First-principles data

Q: What does DFT-r2SCAN give for Li2BaSiO4 (space group P63cm) (remark: signs depend on the cell's orientation)?
A: The piezoelectric stress coefficient (e15) is 0.09 C/m², the piezoelectric stress coefficient (e31) is 0.31 C/m² and the piezoelectric stress coefficient (e33) is -0.74 C/m².

Task: estimate the DFT-r2SCAN result for Ga3VO7 (space group R3m) (remark: signs depend on the cell's orientation).
Answer: piezoelectric stress coefficient (e15) 0.26 C/m², piezoelectric stress coefficient (e22) 0.37 C/m², piezoelectric stress coefficient (e31) 0.28 C/m² and piezoelectric stress coefficient (e33) 0.07 C/m²

Task: estimate the r²SCAN+rVV10 and r²SCAN result for Zn2SiTe4 (space group I-42m) (remark: signs depend on the cell's orientation).
Answer: piezoelectric stress coefficient (e14) -0.05 C/m² and piezoelectric stress coefficient (e36) -0.07 C/m²

Task: estimate the r²SCAN+rVV10 and r²SCAN result for tetragonal Cu1 In1 Si1 Te4 (space group I-4) (remark: signs depend on the cell's orientation).
Answer: piezoelectric stress coefficient (e14) 0.07 C/m², piezoelectric stress coefficient (e15) 0.06 C/m², piezoelectric stress coefficient (e31) 0.10 C/m² and piezoelectric stress coefficient (e36) 0.17 C/m²

Q: What does r²SCAN and PBEsol+U give for monoclinic Mn1 Se5 Zn4 (space group Cm) (remark: signs depend on the cell's orientation)?
A: The piezoelectric stress coefficient (e11) is 0.03 C/m², the piezoelectric stress coefficient (e12) is 0.00 C/m², the piezoelectric stress coefficient (e13) is -0.02 C/m², the piezoelectric stress coefficient (e15) is 0.01 C/m², the piezoelectric stress coefficient (e24) is -0.03 C/m² and the piezoelectric stress coefficient (e26) is -0.01 C/m².

Q: What does DFT-r2SCAN give for tetragonal Be1 Cd4 S5 (space group I-4) (remark: signs depend on the cell's orientation)?
A: The piezoelectric stress coefficient (e14) is 0.22 C/m², the piezoelectric stress coefficient (e15) is 0.15 C/m², the piezoelectric stress coefficient (e31) is 0.17 C/m² and the piezoelectric stress coefficient (e36) is 0.21 C/m².

Q: What does r²SCAN and HSE06 give for AgMgP2O7 (space group C2) (remark: signs depend on the cell's orientation)?
A: The piezoelectric stress coefficient (e34) is 0.60 C/m² and the piezoelectric stress coefficient (e36) is 0.19 C/m².

Q: What does r²SCAN+rVV10 and r²SCAN give for monoclinic Ag2 Se1 Te3 Y2 (space group Cm) (remark: signs depend on the cell's orientation)?
A: The piezoelectric stress coefficient (e31) is 0.43 C/m², the piezoelectric stress coefficient (e32) is -0.53 C/m², the piezoelectric stress coefficient (e33) is -0.04 C/m² and the piezoelectric stress coefficient (e35) is -0.04 C/m².